Task: estimate the r²SCAN+U shifted to the HSE06 gap result for AgCoF5 [C2/c].
Answer: zero-frequency electronic refractive index 1.79, high-frequency dielectric constant 3.19, index of refraction at 589 nm 1.87, long-wavelength Δn 0.401, Δn(589 nm) 0.498 and Abbe number (ν_d) 11

Q: What does r2SCAN give for MnPd4H [Cmmm]?
A: The highest magnetic moment on any atom is 4.24 μ_B, the saturation magnetic polarisation J_s is 0.75 T, the abs((N_↑ − N_↓)/(N_↑ + N_↓)) at E_F is 46 % and the lowest energy among non-FM spin configurations, referenced to FM is 13 meV per magnetic atom.

Task: estimate the LDA result for PCl3 [P-1].
Answer: softest optical mode frequency at q = 0 (negative if unstable) 34.95 cm⁻¹

Q: What does PBEsol give for GaBP2 [P-4m2] (+1.6% uniaxial strain along [100])?
A: The volume per atom is 15.6 Å³/atom.

Task: estimate the r2SCAN result for the (100) surface of Ba2EuReO6 [Fm-3m] (ending in half a plane of Ba over O).
Answer: out-of-plane displacement of outer barium atoms (positive away from the slab centre) -0.48 Å

Task: estimate the r2SCAN result for YScCr2Si2C [Cm].
Answer: DOS at the Fermi level 0.37 per eV per atom

Q: What does r2SCAN give for RuCuP [Pmn2_1]?
A: The plasma frequency ω_p is 3.94 eV, the root mean square (RMS) electron velocity on the Fermi surface is 6.43 ×10⁵ m/s, the bulk resistivity × electron mean free path is 21.1 ×10⁻¹⁶ Ω m², the smallest principal plasma frequency is 3.62 eV, the maximum plasma frequency is 4.41 eV and the electrical resistivity times electron mean free path (ρ·λ) for transport along the best axis is 17.2 ×10⁻¹⁶ Ω m².

Task: estimate the BEEF-vdW result for Zr3Te5Se [R3].
Answer: softest optical mode frequency at q = 0 (negative if unstable) 62.72 cm⁻¹

Q: What does BEEF-vdW give for TiPt5 [Cmmm]?
A: The volume per atom is 15.7 Å³/atom.

Q: What does r2SCAN give for B2 OsSi?
A: The average partial charge on osmium by Bader partitioning is -1.08 e and the average partial charge on silicon by Bader partitioning is 1.08 e.

Task: estimate the r2SCAN result for LiAmF4 [I41/a].
Answer: separation between the lowest conduction band and the next one of the same spin 2.66 eV and ΔE to next VB (same spin) 0.00 eV

Task: estimate the PBEsol result for TiCr2Pd9 [P4/mmm].
Answer: bulk modulus 194 GPa

Q: What does r2SCAN give for Sr3Ni2Al7 [R-3m]?
A: The spectral width of the hyperbolic regime is 0.00 eV and the mean interband ε″ (800–2500 nm) is 36.

Task: estimate the r²SCAN+rVV10 result for Ba3V2S8 [R-3m].
Answer: bulk modulus 44 GPa

Task: estimate the r2SCAN result for NbTi3O8 [Pmm2].
Answer: DOS near E_F (about ±0.4 eV) 0.477 states/eV per atom

Task: estimate the r2SCAN result for SrPdSn6 [Amm2].
Answer: DOS(E_F) (with SOC) 0.43 per eV per atom

Q: What does r²SCAN+U give for Mg3Cr2O8 [C222_1]?
A: The energy above hull (E_hull) is 85 meV/atom and the density ρ is 3.58 g/cm^3.

Task: estimate the r2SCAN result for LaAgAuSn [F-43m].
Answer: DOS(E_F) (with SOC) 0.41 per eV per atom

Q: What does r2SCAN give for CaRhBr6 [R-3]?
A: The ΔE_f is -1.16 eV/atom.

Q: What does r2SCAN give for Sr2BN2H [Pnma]?
A: The mean atoms-in-molecules (AIM) basin volume for Sr is 18.4 Å3, the mean atoms-in-molecules (AIM) basin volume for B is 3.8 Å3, the mean atoms-in-molecules (AIM) basin volume for N is 21.9 Å3 and the mean atoms-in-molecules (AIM) basin volume for H is 14.2 Å3.

Task: estimate the r2SCAN result for Ba2PtZn3Ge4 [P-4m2].
Answer: ΔE_f -0.49 eV/atom

Q: What does r²SCAN+rVV10 give for Au2SnBi [Pmmn]?
A: The tin electric field gradient (V_zz) is 3.11 ×10²¹ V/m², the EFG asymmetry parameter η at the Sn site is 0.24, the bismuth electric field gradient (V_zz) is 7.80 ×10²¹ V/m², the EFG asymmetry parameter η at the Bi site is 0.93, the magnitude of the Bi quadrupole coupling constant is 79.6 MHz and the max. NQR freq. (Bi) is 12.3 MHz.

Q: What does r2SCAN give for Ba2Mg3O5 [Cmc2_1]?
A: The volume per atom is 14.5 Å³/atom.

Task: estimate the r2SCAN result for Mg2Pd5As2 [P4/mmm].
Answer: ΔE_f -0.50 eV/atom